Calculated properties

InNbO$_4$ (Cmmm, orthorhombic)
functional: PET-OMat-S (machine-learned potential)
unit cell volume: 155.1 Å³
number of formula units Z: 2

CoNi$_2$Al (R-3m, rhombohedral)
functional: PET-OMat-S (machine-learned potential)
unit cell volume (hexagonal axes, 12 atoms): 139.0 Å³

Y$_3$TiSn$_2$N$_2$ (P3m1, trigonal)
functional: r²SCAN+SOC
unit cell volume (Z = 1): 152.1 Å³

TiMo$_2$AlN$_4$ (P3m1, trigonal)
functional: PET-OMAD-S (machine-learned potential)
unit cell volume: 91.69 Å³
number of formula units Z: 1

Mn$_2$V$_2$O$_7$ (C2/m, monoclinic)
functional: LDA
unit cell volume: 253.6 Å³
number of formula units Z: 2
volume per atom: 11.53 Å³

Ag$_4$Al$_3$GaS$_8$ (C2, monoclinic)
functional: PBEsol
remark: doubtful: it relaxed to a cell whose proportions differ from the given one's by over 8%
unit cell volume: 663.5 Å³
number of atoms in the cell: 32

BeV$_2$O$_6$ (P2, monoclinic)
functional: HSE06
unit cell volume: 273.4 Å³
number of formula units Z: 2

B2 CuZr
functional: EAM (force field)
unit cell volume (2 atoms): 33.46 Å³
volume per atom: 16.73 Å³

Co$_2$B (I4/mcm, tetragonal)
functional: r2SCAN
unit cell volume: 103.2 Å³
number of formula units Z: 4

NaLi$_3$Ba (Cm, monoclinic)
functional: r2SCAN
unit cell volume (30 atoms): 1020 Å³

K$_2$Te (Fm-3m, cubic)
functional: PET-MAD-S 1.6 (machine-learned potential)
unit cell volume (12 atoms): 542.0 Å³

Sc$_2$In$_2$AlGa$_3$O$_{12}$ (R3, rhombohedral)
functional: PBE
unit cell volume (hexagonal axes): 659.8 Å³
number of atoms in the cell: 60

K$_2$LiFeH$_6$ (P4/mmm, tetragonal)
functional: PBEsol
unit cell volume: 112.9 Å³
number of formula units Z: 1

TiCoIrAl (P4$_2$22, tetragonal)
functional: PBEsol
unit cell volume (16 atoms): 211.2 Å³
volume per atom: 13.20 Å³

Ti$_4$InPN$_2$ (P-6m2, hexagonal)
functional: r2SCAN
unit cell volume: 105.9 Å³
number of atoms in the cell: 8

La$_2$Ir$_3$CuAl$_4$ (P-4m2, tetragonal)
functional: HSE06
unit cell volume (Z = 1): 187.9 Å³